First-principles data

compound	symmetry	method	remark	result
Ni4As3Se5	R3	DFT (r2SCAN)	-	largest local moment 0.64 μ_B; volume magnetization μ_0M 0.04 T; absolute DOS spin polarization at E_F 8 %; ferromagnetic stabilization energy relative to the lowest competing magnetic order -19 meV per magnetic atom
EuCuO2	R-3m	DFT (r2SCAN)	the magnetic order is undecided	largest local moment 6.06 μ_B; volume magnetization μ_0M 1.07 T; absolute DOS spin polarization at E_F 100 %; ferromagnetic stabilization energy relative to the lowest competing magnetic order 2 meV per magnetic atom
hexagonal UHfTa2C4	P63/mmc	DFT (r2SCAN)	the magnetic order is undecided	largest local moment 1.15 μ_B; volume magnetization μ_0M 0.00 T; absolute DOS spin polarization at E_F 0.0 %; ferromagnetic stabilization energy relative to the lowest competing magnetic order 0.0 meV per magnetic atom
tetragonal KMn2SbTe	I4mm	DFT (r2SCAN)	-	largest local moment 4.19 μ_B; volume magnetization μ_0M 0.00 T; ferromagnetic stabilization energy relative to the lowest competing magnetic order -333 meV per magnetic atom
trigonal Mg2MnPCl3	P3m1	DFT (r2SCAN)	-	largest local moment 3.62 μ_B; volume magnetization μ_0M 0.00 T; ferromagnetic stabilization energy relative to the lowest competing magnetic order -369 meV per magnetic atom
trigonal LiOsWO6	P312	DFT (r2SCAN)	-	largest local moment 1.06 μ_B; volume magnetization μ_0M 0.00 T; ferromagnetic stabilization energy relative to the lowest competing magnetic order -201 meV per magnetic atom
orthorhombic Li2OsNbO6	Pnn2	DFT (r2SCAN)	-	largest local moment 1.32 μ_B; volume magnetization μ_0M 0.00 T; ferromagnetic stabilization energy relative to the lowest competing magnetic order -50 meV per magnetic atom
gamma-MnO(OH)	-	r2SCAN+U	-	largest local moment 3.40 μ_B; volume magnetization μ_0M 1.39 T; ferromagnetic stabilization energy relative to the lowest competing magnetic order 8 meV per magnetic atom